Calculated properties

formula; symmetry; system; functional; remark; result
C2/c Ta6S(10-1) deposited on Fm-3m Cu(100), fit 2; -; -; r2SCAN+rVV10; -; "work per unit area to separate the interface into two free surfaces 3.14 J/m²; minimum atom–atom distance between film and substrate 2.34 Å; contact potential Vc -0.695 eV"
Na2AgCuTe2; P-6m2; -; r2SCAN; -; "ρ 5.187 g/cm³; mean distance to the closest neighbouring atom 2.883 Å; a 4.586 Å; lattice parameter c 8.306 Å; ⟨d⟩ from the Na site to its 12 NNs 3.365 Å"
GeNi8; I4/mmm; neutral Ni vacancy (next to 2 Ge and 10 Ni), 27-atom supercell; PBEsol; doubtful; net spin magnetisation per cell 6.682 Bohr magnetons
F6Re; Pnma; -; r2SCAN+rVV10; -; "number of 5d electrons per rhenium atom in filled states 3.7; barycentre of the filled part of the Re 5d band referenced to the valence band edge Ev -6.93 eV; number of 2p electrons per fluorine atom in filled states 5.4; barycentre of the filled part of the F 2p band referenced to the valence band edge Ev -5.31 eV"